In the lab, GaSe (P-6m2) shows an electronic permittivity of 7.1 (ε, single crystal, in the basal plane, 298 K, 0.8-1.1 um, reflectance). According to r2SCAN with independent particles and HSE06's gap, 2H ε-GaSe has a spread of the onset of absorption between polarisations of 1.24 eV, an electronic permittivity by independent particles of 7.38, a limiting solar efficiency of a film 500 nm thick of 19.7 % and an absorption coefficient at 589 nm of 1.18 per μm.

At the r2SCAN with independent particles and HSE06's gap level, PbFCl-type CaBrF [P4/nmm, #129] (gap: HSE06, wavelength: 589, thickness: 500) shows a spread of the onset of absorption between polarisations of 0.19 eV, an absorption coefficient at 589 nm of 0.00 per μm, a limiting solar efficiency of a film 500 nm thick of 0.0 %, an electronic permittivity by independent particles of 3.10 and a Abbe number of 44.0.